Compound; Space group; System; Functional; Remark; Result
BiIn2Te4 (bismuth indium telluride); P4/nnc, tetragonal; T = 600 K; r²SCAN+rVV10; -; "lattice thermal conductivity (a) 0.57 W/(m K); lattice thermal conductivity (b) 0.57 W/(m K); lattice thermal conductivity (c) 1.0 W/(m K)"
AgCr3O8 (silver chromium oxide); C2/m, monoclinic; T = 300 K; r²SCAN+U; -; "lattice thermal conductivity 2.7 W/(m K); isotopically pure lattice thermal conductivity 2.7 W/(m K); lattice thermal conductivity in 100 nm grains 2.3 W/(m K); lattice thermal diffusivity 1.2 mm²/s; isochoric heat capacity 2.27 MJ/(m³ K); heat capacity weighted anharmonic linewidth percent of frequency 2.7"
Ba7Cr(BO3)6; P-1, triclinic; T = 300 K; r²SCAN+U; -; "lattice thermal conductivity 1.1 W/(m K); isotopically pure lattice thermal conductivity 1.2 W/(m K); lattice thermal conductivity in 100 nm grains 1.0 W/(m K); lattice thermal diffusivity 0.58 mm²/s; isochoric heat capacity 1.98 MJ/(m³ K); heat capacity weighted anharmonic linewidth percent of frequency 3.4"
Na3MoO3F3; R3, rhombohedral; T = 300 K; r²SCAN; -; "lattice thermal conductivity 2.1 W/(m K); isotopically pure lattice thermal conductivity 2.1 W/(m K); lattice thermal conductivity in 100 nm grains 1.7 W/(m K); lattice thermal diffusivity 0.81 mm²/s; isochoric heat capacity 2.58 MJ/(m³ K); heat capacity weighted anharmonic linewidth percent of frequency 4.3"
InSn2Se4 (indium tin selenide); I-42d, tetragonal; T = 300 K; r²SCAN+rVV10; "metallic, and in good metals electrons carry most of the heat; the lattice part leaves out scattering by electrons, so may be too high"; "lattice thermal conductivity 0.66 W/(m K); isotopically pure lattice thermal conductivity 0.66 W/(m K); lattice thermal conductivity in 100 nm grains 0.56 W/(m K); lattice thermal diffusivity 0.46 mm²/s; isochoric heat capacity 1.44 MJ/(m³ K); heat capacity weighted anharmonic linewidth percent of frequency 4.7"
B2AsP; I-42d; at 300 K; r²SCAN; -; "lattice thermal conductivity (a) 260 W/(m K); lattice thermal conductivity (b) 260 W/(m K); lattice thermal conductivity (c) 260 W/(m K)"
Cu2ZnSnTe2Se2; Fmm2, orthorhombic; T = 300 K; r²SCAN+rVV10; -; "lattice thermal conductivity (a) 7.3 W/(m K); lattice thermal conductivity (b) 7.3 W/(m K); lattice thermal conductivity (c) 6.0 W/(m K)"
Ca7H12Cl2; P-6, hexagonal; T = 600 K; r²SCAN; -; "lattice thermal conductivity (a) 2.8 W/(m K); lattice thermal conductivity (b) 2.8 W/(m K); lattice thermal conductivity (c) 4.1 W/(m K)"
SrZrSi2O7; P21/c; at 600 K; r²SCAN; -; "lattice thermal conductivity 1.9 W/(m K); isotopically pure lattice thermal conductivity 1.9 W/(m K); lattice thermal conductivity in 100 nm grains 1.7 W/(m K); lattice thermal diffusivity 0.71 mm²/s; isochoric heat capacity 2.73 MJ/(m³ K); heat capacity weighted anharmonic linewidth percent of frequency 3.9"
CsCl-type ruthenium monosilicide; Pm-3m, cubic; T = 600 K; r²SCAN; "metallic, and in good metals electrons carry most of the heat; by r2SCAN, their part is 160 W/(m K) at 300 K; the lattice part leaves out scattering by electrons, so may be too high"; "lattice thermal conductivity 9.4 W/(m K); isotopically pure lattice thermal conductivity 9.8 W/(m K); lattice thermal conductivity in 100 nm grains 8.3 W/(m K); lattice thermal diffusivity 2.9 mm²/s; isochoric heat capacity 3.24 MJ/(m³ K); heat capacity weighted anharmonic linewidth percent of frequency 3.1"
K3Au3As2 (potassium gold arsenide); R-3m, rhombohedral; T = 300 K; r²SCAN+rVV10; -; "lattice thermal conductivity (a) 0.64 W/(m K); lattice thermal conductivity (b) 0.64 W/(m K); lattice thermal conductivity (c) 0.62 W/(m K)"
Ca4NiO6; R-3c; at 600 K; r²SCAN+U; -; "lattice thermal conductivity (a) 2.6 W/(m K); lattice thermal conductivity (b) 2.6 W/(m K); lattice thermal conductivity (c) 3.4 W/(m K)"
defect chalcopyrite cadmium aluminum selenide; -; T = 300 K; r²SCAN+rVV10; -; "lattice thermal conductivity 4.7 W/(m K); isotopically pure lattice thermal conductivity 4.8 W/(m K); lattice thermal conductivity in 100 nm grains 2.4 W/(m K); lattice thermal diffusivity 3.2 mm²/s; isochoric heat capacity 1.48 MJ/(m³ K); heat capacity weighted anharmonic linewidth percent of frequency 1.0"
diarsenic pentasulfide; C2/c, monoclinic; T = 300 K; r²SCAN+rVV10; -; "lattice thermal conductivity 0.93 W/(m K); isotopically pure lattice thermal conductivity 0.93 W/(m K); lattice thermal conductivity in 100 nm grains 0.85 W/(m K); lattice thermal diffusivity 0.63 mm²/s; isochoric heat capacity 1.48 MJ/(m³ K); heat capacity weighted anharmonic linewidth percent of frequency 4.4"
Al4SiC4; P6_3mc, hexagonal; T = 600 K; r²SCAN; -; "lattice thermal conductivity 12 W/(m K); isotopically pure lattice thermal conductivity 12 W/(m K); lattice thermal conductivity in 100 nm grains 9.5 W/(m K); lattice thermal diffusivity 3.8 mm²/s; isochoric heat capacity 3.24 MJ/(m³ K); heat capacity weighted anharmonic linewidth percent of frequency 2.0"
Hg3CdTe4; Pmn21; at 300 K; r²SCAN+rVV10; -; "lattice thermal conductivity (a) 0.44 W/(m K); lattice thermal conductivity (b) 0.37 W/(m K); lattice thermal conductivity (c) 0.46 W/(m K)"